Simulation summary

r2SCAN run on orthorhombic Tb5Pd2In4 in Pbam finished: total mag. moment w/o 4f contribution = 0.26 μB per formula unit, non-4f contribution to the magnetisation = 0.011 T, Fermi-level spin polarization in percent (4f moments excluded) = 9